DFT results

According to r2SCAN+rVV10, Bi3 Sb1 Se6 (P21/m) has a band gap pressure coefficient of 34.1 meV/GPa, a calculated volumetric deformation potential of the energy gap of -1.02 eV, a calculated slope of the minimum direct gap vs. ln(V/V0) of -0.34 eV and a bulk modulus of 30.0 GPa.
At the r2SCAN+rVV10 level, As3 La8 N1 P3 (R-3m) shows a V/N of 28.9 Å3/atom.